First-principles data

According to EDIP (force field), 3C-SiC [F-43m] has a conventional cell volume (Z = 4) of 83.02 Å³.

According to DFT (PBEsol), NaAg2BiBr3Cl3 [P1] has a cell volume V of 274.5 Å³ and a number of formula units Z of 1.